In2RhMg8 [Immm] by r2SCAN → ρλ figure of merit along the worst transport axis 16.8 ×10⁻¹⁶ Ω m²